When Fe3Se4 (monoclinic, pseudo NiAs type, C2/m) is measured, the ordered moment is 2.27 μB (powder, for Fe, 4.2 K, Fe(2) site, 4(i), neutron diffraction). optB86b-vdW predicts that Fe3Se4 in Fd-3m (remark: not the ground state; doubtful: the result may owe much to the strain of another method's geometry) has an electronic DOS in a window of about ±0.4 eV centered on the Fermi energy of 1.400 states/eV per atom, a spin polarisation near the Fermi level of -49.65 % and a maximum spin magnetic moment on a single atom of 2.494 μB.
DFT-HSE06 predicts that orthorhombic Pd3In2Sb in No. 63 has an electronic DOS in a window of about ±0.4 eV centered on the Fermi energy of 0.369 states/eV per atom.
DFT-PBEsol gives Hf2TaFe4Ge4 in Immm an electronic DOS in a window of about ±0.4 eV centered on the Fermi energy of 0.894 states/eV per atom, a spin polarisation near the Fermi level of -25.87 % and a maximum spin magnetic moment on a single atom of 1.069 μB.
DFT-PBEsol gives Zr substituting for Nb (site 1 of 2) in Nb4ZnAlC2 in P-6m2 (1 in 16) an electronic DOS in a window of about ±0.4 eV centered on the Fermi energy of 0.420 states/eV per atom.
DFT-HSE06 gives neutral V_La in hexagonal LaPtSb in No. 186 (24-atom simulation cell) an electronic DOS in a window of about ±0.4 eV centered on the Fermi energy of 0.360 states/eV per atom.
optB88-vdW predicts that trigonal Y9In3O2 in No. 164 (shear strain of +5.4% between the [11-20] and [1-100] directions) has an electronic DOS in a window of about ±0.4 eV centered on the Fermi energy of 0.802 states/eV per atom.
rSCAN predicts that neutral He_i in Nb2SC MAX phase (32-atom simulation cell) has an electronic DOS in a window of about ±0.4 eV centered on the Fermi energy of 0.414 states/eV per atom.
DFT-PBEsol predicts that Li_Zn in tetragonal Ir3CuZn4 in No. 139 (6.25% Li substitution) has an electronic DOS in a window of about ±0.4 eV centered on the Fermi energy of 0.459 states/eV per atom.
r2SCAN+D3(BJ)-ATM gives Y2Sc4In2PN in I4/mmm an electronic DOS in a window of about ±0.4 eV centered on the Fermi energy of 0.490 states/eV per atom.
DFT-HSE06 predicts that monoclinic ordered Hf0.6Ti0.4C in No. 12 has an electronic DOS in a window of about ±0.4 eV centered on the Fermi energy of 0.102 states/eV per atom.
r2SCAN+rVV10 predicts that trigonal Sn6Ge5Si in No. 156 (under biaxial strain of -2.4% in the (0001) plane) has an electronic DOS in a window of about ±0.4 eV centered on the Fermi energy of 0.186 states/eV per atom.
DFT-PBEsol gives a neutral Lu-on-Ag antisite in LuAg4 in C2/m (30-atom cell) an electronic DOS in a window of about ±0.4 eV centered on the Fermi energy of 0.318 states/eV per atom.
DFT-PBEsol gives monoclinic Ta8Nb3 in No. 12 an electronic DOS in a window of about ±0.4 eV centered on the Fermi energy of 1.338 states/eV per atom.
BEEF-vdW predicts that monoclinic FeIr2 in No. 11 has an electronic DOS in a window of about ±0.4 eV centered on the Fermi energy of 1.045 states/eV per atom and a maximum spin magnetic moment on a single atom of 2.394 μB.
DFT-r2SCAN gives tetragonal IrAlO4 in No. 109 an electronic DOS in a window of about ±0.4 eV centered on the Fermi energy of 0.296 states/eV per atom.
DFT-PBEsol gives Tl_Al in tetragonal Ca2Ni3AlSi4 in No. 115 (substitution level 1/4) an electronic DOS in a window of about ±0.4 eV centered on the Fermi energy of 0.400 states/eV per atom.
AM05 predicts that orthorhombic VNi in No. 62 has an electronic DOS in a window of about ±0.4 eV centered on the Fermi energy of 1.064 states/eV per atom.
DFT-PBEsol gives trigonal Lu3IrCo2 in No. 164 an electronic DOS in a window of about ±0.4 eV centered on the Fermi energy of 0.534 states/eV per atom, a spin polarisation near the Fermi level of -0.38 % and a maximum spin magnetic moment on a single atom of 0.545 μB.
SCAN predicts that cubic silver(I) arsenate in No. 218 (under biaxial strain of +3% in the (001) plane) has an electronic DOS in a window of about ±0.4 eV centered on the Fermi energy of 0.254 states/eV per atom.
DFT-r2SCAN predicts that tetragonal ordered ZrIn0.5Al0.5 in No. 139 has an electronic DOS in a window of about ±0.4 eV centered on the Fermi energy of 0.619 states/eV per atom.
MS-PBEl predicts that tetragonal Cd4Ag in No. 87 has an electronic DOS in a window of about ±0.4 eV centered on the Fermi energy of 0.327 states/eV per atom.
optB88-vdW predicts that a neutral N interstitial in C15 LuRh2 in Fd-3m (24-atom cell) has an electronic DOS in a window of about ±0.4 eV centered on the Fermi energy of 0.731 states/eV per atom.
DFT-PBEsol gives triclinic Hf9Zr3N5F in No. 2 (near configuration) an electronic DOS in a window of about ±0.4 eV centered on the Fermi energy of 0.613 states/eV per atom and a pair binding energy (negative = bound) of -0.055 eV.
DFT-r2SCAN predicts that orthorhombic PdPbS in No. 29 (lattice parameters set to PdSnS values) has an electronic DOS in a window of about ±0.4 eV centered on the Fermi energy of 0.219 states/eV per atom, a Hill-averaged shear modulus G_H of 41.64 GPa, a VRH-averaged elastic modulus E of 112.3 GPa, a ν_H of 0.349, a longitudinal wave velocity of the polycrystalline aggregate of 4.286 km/s and an aggregate shear-wave velocity V_S of 2.066 km/s.